Simulation summary

| Compound | Space group | System | Functional | Result |
|---|---|---|---|---|
| In6W0.75Te0.25O12 | #148 | chemically disordered alloy | r2SCAN | mixing energy -0.1 meV atom⁻¹; interaction parameter Ω -0.009 eV per shared site; density 7.46 g/cc; departure of the cell volume from Vegard's law (positive if larger) 0.0 % |
| tetragonal Sr2Mg4AgAu3 | #115 | - | r2SCAN | calculated E_g 0.00 eV |